VTiN (space group #129); DFT-r2SCAN; unit cell volume: 65.88 Å³; number of atoms in the cell: 6
Hf2NiCu3AlGa (space group P3m1); vdW-DF3-opt2; cell volume V (Z = 2): 234.1 Å³
Cd$_{5}$SSe$_{2}$Te$_{2}$ (space group #160); DFT-PBEsol; volume of the unit cell (hexagonal axes): 891.4 Å³; number of formula units Z: 3
Zr3FeCu (space group C2/m); DFT-PBEsol; volume of the conventional unit cell (Z = 4): 356.8 Å³
Ni$_{3}$Cr (space group #194); MEAM (force field) (remark: not the ground state); unit cell volume: 89.06 Å³; number of atoms in the cell: 8
HfO2 (space group Pbca); MACE-MPA-0 (machine-learned potential); unit cell volume (24 atoms): 318.8 Å³; volume per atom: 13.28 Å³
TiWMoNi (space group F-43m); SevenNet-0 (machine-learned potential); unit cell volume: 234.0 Å³; number of atoms in the cell: 16
InB$_{2}$AlN$_{4}$ (space group #156); optB88-vdW; unit cell volume: 75.90 Å³; number of formula units Z: 1